DFT results

| crystal | symmetry | case | theory | remark | result |
|---|---|---|---|---|---|
| Li₂TiTeO₆ | #146 | Mn-on-Li substitution (3-fold site), 1 in 8 | PBEsol+SOC | doubtful: the moment doesn't fit the electron count, so bands are partly filled on this k-mesh | total spin magnetic moment of the cell 4.888 μB; maximum site-projected spin moment 4.342 μB; maximum absolute site-resolved orbital moment m_orb 0.003 μB |
| Cs₃BiO₃(100) slab | #198 | top layer Cs₂O, then O | r²SCAN+rVV10 | - | surface energy σ 0.40 J m⁻² |
| 2D heterostructure SrFI/PdS₂ | - | - | r²SCAN+rVV10 | - | binding energy per unit area 11.0 meV/Å^2; interlayer distance d 3.52 angstrom; interface dipole (ID) -0.0764 eV |
| LaCuZnP2 | P3m1 | at 600 K | r2SCAN | - | grain-interior phonon thermal conductivity parallel to a at 100 nm grain size 2.3 W m-1 K-1; grain-interior phonon thermal conductivity parallel to b at 100 nm grain size 2.3 W m-1 K-1; lattice contribution to the thermal conductivity along c within one grain of size 100 nm 1.1 W m-1 K-1 |
| CoIr2Pd | R-3m | - | r2SCAN | - | Co–Ir nearest-neighbor distance 2.57 angstrom; shortest Pd–Pd bond length 2.69 angstrom |
| BaSr3Ti4O12 | I4mm | - | r2SCAN | - | effective mass of conduction electrons within the a–b plane 0.46 m_e; electron effective mass along c 9.3 m_e |
| Ti₅MnIr₄ | #123 | - | r2SCAN | - | heat of formation -0.81 eV atom⁻¹ |
| amorphous C62N16Si14H8 at 2.370 g/cm³ | - | - | r²SCAN+rVV10 | a learned potential made the glass | harmonic c_V at 100 K 0.170 J g⁻¹ K⁻¹; harmonic c_V at 150 K 0.328 J g⁻¹ K⁻¹; harmonic c_V at 200 K 0.489 J g⁻¹ K⁻¹; harmonic c_V at 250 K 0.642 J g⁻¹ K⁻¹; harmonic c_V at 300 K 0.781 J g⁻¹ K⁻¹; harmonic c_V at 400 K 1.01 J g⁻¹ K⁻¹ |
| Y₂Ag₃SbSe₆ | #12 | - | r²SCAN+SOC | - | VB spin splitting 0.00 meV; linear spin-splitting coefficient for holes 0.00 eV Å; conduction band spin-splitting energy 0.00 meV; spin-splitting coefficient α_CB 0.00 eV Å |
| Fe₂AuAl₃(001) slab | #123 | top layer Al, then Fe | r2SCAN | - | vacuum work function 3.28 eV |
| CsClF₂ | #58 | - | r2SCAN | - | EFG V_zz (Cs) 6.37 ×10²¹ V/m²; EFG asymmetry (Cs) 0.38; absolute value of eQV_zz/h at the cesium nucleus 0.528 MHz; highest-frequency Cs NQR line 0.112 MHz; EFG V_zz (Cl) 70.9 ×10²¹ V/m²; EFG asymmetry (Cl) 0.00 |
| TlLu₇Ge₄O₂₀ | #1 | - | r2SCAN | - | V/N 13.8 A^3/atom |